First-principles data

Within CCSD(T) embedded in RPA+, Sn vacancy diffusion in rutile SnO2 (q = -4) (remark: In 72 sites r2SCAN's value is 3.32 eV, so it may not be converged with the cell's size; r2SCAN's value in the smaller cell, where this and the later corrections are taken, differs from the larger cell's by 0.36 eV; not checked against measurements) is found to have a migration barrier for the second-shortest hop (3.73 Å) of 3.10 eV. Within r2SCAN meta-GGA, Cl(i) migration in bulk 2H-MoS2 (q = +1) (remark: this method missed its lab check) is found to have a ΔE_m for migration in the (0 0 1) plane of 0.07 eV. Ca(i) migration in AlAs (aluminum arsenide) (q = +2) was studied in HSE06 hybrid DFT, where its 3D migration energy barrier E_m equals 1.51 eV. Pd(i) migration in corundum Al2O3 [R-3c, rhombohedral] (q = +2, unpaired electrons: 2) was studied in r2SCAN meta-GGA (remark: If the spin changes on the way, to 0 unpaired electrons, the barrier in r2SCAN could be as low as 2.42 eV; If the spin changes on the way, to 0 unpaired electrons, the barrier in HSE06 could be as low as 2.41 eV), where its 3D migration energy barrier E_m equals 2.98 eV. Ti(i) migration in diamond-cubic C [Fd-3m, cubic] (q = 0) was studied in HSE06 hybrid DFT, where its 3D migration energy barrier E_m equals 1.40 eV. Cr(i) migration in 4H-SiC (q = +1, unpaired electrons: 1) was studied in r2SCAN meta-GGA (remark: If the spin changes on the way, to 3 unpaired electrons, the barrier in r2SCAN could be as low as 3.01 eV; If the spin changes on the way, to 3 unpaired electrons, the barrier in HSE06 could be as low as 3.01 eV; If the spin changes on the way, to 5 unpaired electrons, the barrier in r2SCAN in the smaller cell could be as low as 3.12 eV; this method missed its lab check), where its ΔE_m for migration in the (0 0 1) plane equals 3.22 eV. Within HSE06 on a learned potential's paths, O migration by the vacancy mechanism in BiScO3 [C2/c] (charge: -2, path: the easiest) is found to have a migration energy of 0.56 eV. O(i) migration in fluorite-type CaF2 (q = 0) was studied in r2SCAN meta-GGA (remark: this method missed its lab check), where its energy barrier for migration in three dimensions equals 0.35 eV. Pd(i) migration in CaPd2Si2 (calcium palladium silicide) [I4/mmm, tetragonal] (path: the easiest) was studied in r²SCAN on a learned potential's paths, where its migration energy equals 0.53 eV. Within RPA+ on r²SCAN's orbitals, Mg vacancy diffusion in rock salt MgS (q = -2) (remark: not checked against measurements) is found to have a migration barrier for the shortest hop (3.68 Å) of 1.20 eV. Within HSE06 on a learned potential's paths, Ga migration by the vacancy mechanism in Ga3O3(PO4) [R3m] (charge: 3, path: the easiest) is found to have a migration energy of 0.74 eV. Within r²SCAN on a learned potential's paths, Ni vacancy diffusion in Ca3Ni6GaB2 (calcium nickel gallium boride) [R-3m, rhombohedral] (path: the easiest) is found to have a migration energy of 1.61 eV. Within HSE06 hybrid DFT, diffusion of the Mg(Ga)-V(Ga) complex in β-Ga2O3 (q = -4) (remark: The guest and the vacancy have formal charges of one sign, so they may repel, and be kept together only by the definition; this method missed its lab check) is found to have an E_mig for diffusion along [0 1 0] of 2.02 eV. Cd migration by the interstitial mechanism in Cd2OS [I-42d] (charge: 2, path: the easiest) was studied in HSE06 on a learned potential's paths, where its migration energy equals 0.34 eV. Ta(i) migration in AlN (aluminum nitride) (q = +2, unpaired electrons: 1) was studied in r2SCAN meta-GGA, where its ΔE_m for migration in the (0 0 1) plane equals 1.54 eV and its 3D migration energy E_m (upper bound) equals 2.02 eV. Within HSE06 hybrid DFT, diffusion of the Cl(O)-V(O) complex in rhombohedral LiTaO3 [R3c, rhombohedral] (q = +3) (remark: The guest and the vacancy have formal charges of one sign, so they may repel, and be kept together only by the definition) is found to have a ΔE_m for migration in the (0 0 1) plane of 1.30 eV and a highest TS energy among impurity hops of 0.64 eV.